Calculations on CoLa2 (space group C2/m, No. 12) with r2SCAN+rVV10 yield an interband ε2 (3 eV) of 15 and an interband ε2 (5 eV) of 5.4.
With r²SCAN, we obtain for CuPt (space group P-6m2, No. 187) an interband ε2 (0.5 eV) of 36, an interband ε2 (0.75 eV) of 36, an interband ε2 (1 eV) of 35, an interband ε2 (1.25 eV) of 26, an interband ε2 (1.5 eV) of 23 and an interband ε2 (2 eV) of 17.